DFT results

With hybrid DFT (HSE06), we obtain for cubic VPd3 [Pm-3m] (biaxial ε∥ = +2.4%, (111) plane) (remark: not the ground state) a min. optical phonon freq. at Γ (imag. as negative) of 85.08 1/cm.
Calculations on cubic ScNbRu4 [F-43m] (fixed ScNbCo4 cell) with DFT (r2SCAN) yield a min. optical phonon freq. at Γ (imag. as negative) of -96.14 1/cm.
Calculations on tetragonal Hg5Zn2Te7 [I-4m2] with Stillinger-Weber (force field) yield a min. optical phonon freq. at Γ (imag. as negative) of 21.22 1/cm.
With MACE-MPA-0 (machine-learned potential), we obtain for tetragonal NbPd3Zn2 [P4/mmm] a min. optical phonon freq. at Γ (imag. as negative) of 77.54 1/cm.